Calculated properties

formula; space group; theory; enthalpy of formation [eV atom⁻¹]
MgSi(BO3)2; #148; HSE06+D3; -2.73
LaTiO2N; Imma; r2SCAN; -2.94